{"compound": "hexagonal HfC₂", "space_group": "No. 191", "method": "r2SCAN", "conventional cell volume (Z = 1) [Å³]": 29.03}
{"compound": "monoclinic Al₂TeS₄", "space_group": "No. 12", "method": "rev-vdW-DF2", "cell volume [Å³]": 323.6, "number of atoms in the cell": 14}
{"compound": "ZrCu12", "space_group": "I4/mmm", "method": "r2SCAN", "cell volume (Z = 2) [Å³]": 325.0, "volume per atom [Å³]": 12.50}
{"compound": "triclinic sodium peroxydisulfate", "space_group": "No. 2", "method": "r2SCAN", "unit cell volume (Z = 1) [Å³]": 153.0}
{"compound": "trigonal SnHfO", "space_group": "No. 156", "method": "r2SCAN+rVV10", "conventional cell volume (3 atoms) [Å³]": 61.30, "volume per atom [Å³]": 20.43}
{"compound": "delafossite ScCuO2", "space_group": "R-3m", "method": "r2SCAN", "unit cell volume (hexagonal axes) [Å³]": 153.9, "number of atoms in the cell": 12}
{"compound": "PbCl2", "space_group": "Fm-3m", "method": "PBE", "unit cell volume [Å³]": 351.9, "number of atoms in the cell": 12, "volume per atom [Å³]": 29.33}
{"compound": "YPt2Ga", "space_group": "P63/mmc", "method": "r2SCAN", "unit cell volume (Z = 2) [Å³]": 149.2}
{"compound": "cubic perovskite cesium manganese fluoride", "method": "CHGNet 0.3.0 (machine-learned potential)", "cell volume V [Å³]": 83.84, "number of formula units Z": 1}
{"compound": "orthorhombic Al₄AuRhY₂", "space_group": "No. 38", "method": "PBEsol", "cell volume (16 atoms) [Å³]": 300.1}
{"compound": "HfZr2N3", "space_group": "I4/mmm", "method": "PET-MAD-S 1.6 (machine-learned potential)", "unit cell volume [Å³]": 143.9, "number of formula units Z": 2}
{"compound": "monoclinic Ta₃TeSe₅", "space_group": "No. 8", "method": "optB86b-vdW", "conventional cell volume [Å³]": 412.0, "number of atoms in the cell": 18}